Calculated properties

At the HISS level, MnHfCl6 [R-3, rhombohedral] shows a volume of the unit cell (hexagonal axes, Z = 3) of 598.5 Å³.
At the vdW-DF2 level, InAlS3 [R3m, rhombohedral] shows a volume of the unit cell (hexagonal axes, 15 atoms) of 370.4 Å³.
At the r2SCAN+rVV10 level, RbAuI2 [I4/mcm] shows a volume of the unit cell (16 atoms) of 643.2 Å³ and a volume per atom of 40.20 Å³.
At the r2SCAN+rVV10 level, Sr2CuGeSi2 [Pmm2, orthorhombic] shows a volume of the unit cell (6 atoms) of 136.1 Å³ and a volume per atom of 22.69 Å³.
According to r2SCAN+U, RaCoF6 [R-3m, rhombohedral] has a volume of the unit cell (hexagonal axes, Z = 3) of 344.4 Å³.
At the r2SCAN level, Cd3In2Sn3O12 [P2_1/m, monoclinic] shows a volume of the unit cell (Z = 2) of 488.8 Å³ and a volume per atom of 12.22 Å³.
At the r2SCAN+rVV10 level, AgBiHgBr6 [R3, rhombohedral] shows a volume of the unit cell (hexagonal axes) of 818.6 Å³ and a number of formula units Z of 3.
According to r2SCAN, Cs2NaBiF6 [Fm-3m, cubic] has a volume of the unit cell of 764.3 Å³, a number of atoms in the cell of 40 and a volume per atom of 19.11 Å³.
According to r2SCAN+U, NiScSbO5 [P3c1] has a volume of the unit cell of 528.5 Å³ and a number of atoms in the cell of 48.
At the HSE06 level, YZrTiNi9 [R3m, rhombohedral] shows a volume of the unit cell (hexagonal axes, Z = 3) of 468.3 Å³ and a volume per atom of 13.01 Å³.
According to r2SCAN+rVV10, CuZnI3 [P-1, triclinic] has a volume of the unit cell of 329.1 Å³, a number of atoms in the cell of 10 and a volume per atom of 32.91 Å³.
According to r2SCAN+SOC, Lu2Sn [P6_3/mmc, hexagonal] has a volume of the unit cell of 151.6 Å³, a number of atoms in the cell of 6 and a volume per atom of 25.27 Å³.